Calculated properties

Formula	Space group	System	Functional	Adsorption energy of whole H2O in r2SCAN [eV]
Ti2W	C2/m	(001) surface	r²SCAN	-1.00